compound  symmetry  method  result
rhombohedral GaInN2  #160  DFT-LDA  unit-cell volume (hexagonal axes) 158.6 Å³; number of formula units Z 3
orthorhombic RhAgF4  #65  rVV10  unit-cell volume 180.3 Å³; number of atoms in the cell 12
hexagonal Ru2B  #194  r²SCAN  unit-cell volume (Z = 2) 67.68 Å³
monoclinic TiCu2O4  #12  r²SCAN  unit-cell volume (14 atoms) 151.8 Å³
monoclinic AgCuY2Se4  #6  PET-OMat-S (machine-learned potential)  unit-cell volume (Z = 1) 199.3 Å³; volume per atom 24.92 Å³
monoclinic Li2C2O4 (dilithium oxalate)  #14  r²SCAN  unit-cell volume (16 atoms) 153.8 Å³
V3Cr3Ge2  Pmm2  MACE-MPA-0 (machine-learned potential)  unit-cell volume (Z = 1) 100.2 Å³
hexagonal Sn3Pd2RhSc3  #189  r²SCAN  unit-cell volume (Z = 1) 172.0 Å³
cubic Tl7Pu  #225  r²SCAN  unit-cell volume 919.4 Å³; number of formula units Z 4
trigonal V2NbSrO8  #164  r2SCAN+U  unit-cell volume 182.2 Å³; number of atoms in the cell 12
orthorhombic YBa3  #25  PET-OMAD-S (machine-learned potential)  unit-cell volume 186.8 Å³; number of atoms in the cell 4
monoclinic RhRuSb2  #11  r²SCAN  unit-cell volume 148.6 Å³; number of formula units Z 2; volume per atom 18.57 Å³
RuB2  Pmmn  r²SCAN  unit-cell volume 53.76 Å³; number of formula units Z 2
CuPd  P3m1  GGA-PBEsol  unit-cell volume 52.47 Å³; number of atoms in the cell 4
hexagonal diamond elemental tin  -  GGA-PBEsol  unit-cell volume (4 atoms) 138.7 Å³
cubic perovskite CaNbO3  Pm-3m  HSE  unit-cell volume (Z = 1) 63.21 Å³